Simulation summary

Crystal & Space group & Theory & Remark & Result \\
\hline
trigonal Rh3NiGa2 & P-3m1, no. 164 & DFT (PBEsol) & - & conventional cell volume (6 atoms) 77.77 Å³; volume per atom 12.96 Å³ \\
tetragonal NaMgMnGe2 & P4/nmm, no. 129 & DFT (r2SCAN) & - & conventional cell volume (Z = 2) 207.1 Å³ \\
orthorhombic TiRh5 & Cmmm, no. 65 & DFT (r2SCAN) & - & conventional cell volume 166.7 Å³; number of atoms in the cell 12 \\
B2 ScPd & - & MACE-MPA-0 (machine-learned potential) & - & conventional cell volume 36.40 Å³; number of formula units Z 1; volume per atom 18.20 Å³ \\
Pt & Fm-3m & DFT (r2SCAN) & - & conventional cell volume (4 atoms) 61.33 Å³; volume per atom 15.33 Å³ \\
tetragonal V2CoP & I-4, no. 82 & DFT (PBE) & - & conventional cell volume (32 atoms) 387.2 Å³; volume per atom 12.10 Å³ \\
tetragonal Na4Mn4PAs3 & P4mm, no. 99 & DFT (PBEsol) & - & conventional cell volume 222.6 Å³; number of formula units Z 1 \\
InAlPAs & Pmn21 & GFN1-xTB (tight binding) & - & conventional cell volume 188.3 Å³; number of formula units Z 2; volume per atom 23.54 Å³ \\
monoclinic InNb3O9 & P21, no. 4 & r2SCAN+rVV10 & - & conventional cell volume (26 atoms) 310.4 Å³ \\
tetragonal MoCoPt6 & P4/mmm, no. 123 & MACE-MPA-0 (machine-learned potential) & not the ground state & conventional cell volume 120.9 Å³; number of formula units Z 1; volume per atom 15.12 Å³ \\
tetragonal Mg4SnGe & P4/mmm, no. 123 & DFT (PBE) & - & conventional cell volume 146.5 Å³; number of formula units Z 1 \\
orthorhombic Zn2HfO4 & Pbca, no. 61 & DFT (r2SCAN) & - & conventional cell volume (28 atoms) 317.2 Å³ \\
hexagonal Hf4AlSiC2 & P-6m2, no. 187 & DFT (r2SCAN) & - & conventional cell volume (Z = 1) 127.9 Å³ \\
monoclinic PdNiSi2 & P21, no. 4 & DFT (PBEsol) & - & conventional cell volume (8 atoms) 101.0 Å³ \\
monoclinic AlGe5Bi2 & Cm, no. 8 & r2SCAN+rVV10 & - & conventional cell volume 4077 Å³; number of atoms in the cell 160 \\
orthorhombic Li2Ru2Ge2B & Cmcm, no. 63 & DFT (r2SCAN) & - & conventional cell volume (Z = 4) 344.1 Å³; volume per atom 12.29 Å³ \\
Ba2AgSb & Fm-3m & DFT (PBEsol) & - & conventional cell volume (16 atoms) 547.0 Å³ \\
monoclinic Au7In2Ge2 & C2/m, no. 12 & DFT (r2SCAN) & - & conventional cell volume 433.8 Å³; number of formula units Z 2 \\
orthorhombic Ca3Ni2Al2 & Pbcm, no. 57 & DFT (r2SCAN) & - & conventional cell volume 611.0 Å³; number of formula units Z 4 \\
Li3BiSe4 & I-42m & PET-OMat-S (machine-learned potential) & - & conventional cell volume (Z = 2) 426.4 Å³ \\
cubic Ni20GaGe2B6 & Fm-3m, no. 225 & DFT (r2SCAN) & - & conventional cell volume 1126 Å³; number of atoms in the cell 116 \\
Be2Sn2AsP3 & C2 & DFT (r2SCAN) & - & conventional cell volume 327.4 Å³; number of formula units Z 2; volume per atom 20.46 Å³ \\
wurtzite CdSe & - & Stillinger-Weber (force field) & - & conventional cell volume (Z = 2) 110.7 Å³ \\
monoclinic Mg2Ag4Si2SeS7 & Pm, no. 6 & DFT (r2SCAN) & - & conventional cell volume (16 atoms) 352.1 Å³ \\